First-principles data

Q: What does HSE06 give for Tl3PS4 (space group I-43m)?
A: The unit cell volume is 457.6 Å³ and the number of atoms in the cell is 16.

Task: estimate the r2SCAN result for CrCoPt2 (space group P4/mmm).
Answer: unit cell volume (Z = 1) 55.76 Å³

Task: estimate the LAK result for CoPtGeSi (space group P4mm).
Answer: conventional cell volume 55.53 Å³ and number of formula units Z 1

Q: What does r2SCAN give for calcite-type GaBO$_3$?
A: The volume of the conventional unit cell (hexagonal axes, Z = 6) is 257.1 Å³.

Task: estimate the BEEF-vdW result for Nb$_2$Rh$_2$AsP (space group No. 11).
Answer: unit-cell volume 180.9 Å³, number of atoms in the cell 12 and volume per atom 15.07 Å³

Q: What does HISS give for Hf$_3$Mn$_2$In (space group No. 65) (remark: doubtful: a missing or small moment may come from starting with too little spin, or none)?
A: The unit cell volume (Z = 2) is 214.0 Å³.

Task: estimate the r2SCAN+rVV10 result for Li$_2$CdGeSe$_4$ (space group No. 31).
Answer: cell volume V (Z = 2) 388.8 Å³ and volume per atom 24.30 Å³

Q: What does HSE06 give for CaAg$_2$S$_2$ (space group No. 164)?
A: The unit cell volume is 104.5 Å³ and the number of formula units Z is 1.

Q: What does r2SCAN+U+rVV10 give for triclinic CuV$_2$O$_6$?
A: The cell volume V is 96.39 Å³ and the number of formula units Z is 1.

Q: What does PET-OMAD-S (machine-learned potential) give for LuIn$_3$GaN$_5$ (space group No. 160)?
A: The volume of the conventional unit cell (hexagonal axes, Z = 3) is 444.5 Å³.

Q: What does r2SCAN give for Na$_4$MgGe$_2$Se$_6$ (space group No. 5)?
A: The cell volume V (Z = 2) is 628.4 Å³.

Task: estimate the PBEsol result for NiCuSn (space group P3m1).
Answer: volume of the unit cell 45.86 Å³ and number of formula units Z 1

Q: What does r2SCAN+U give for Ti4W6O25 (space group Cmcm)?
A: The cell volume (Z = 4) is 2395 Å³.

Task: estimate the PBE result for Ba$_2$MgCd$_3$Bi$_4$ (space group No. 115).
Answer: unit cell volume 332.7 Å³ and number of atoms in the cell 10

Task: estimate the r2SCAN result for (CNCl)(CCl$_4$) (space group No. 11).
Answer: unit cell volume 436.3 Å³, number of atoms in the cell 16 and volume per atom 27.27 Å³

Q: What does r2SCAN give for Li$_4$CoFeS$_4$ (space group No. 1)?
A: The cell volume (10 atoms) is 165.4 Å³.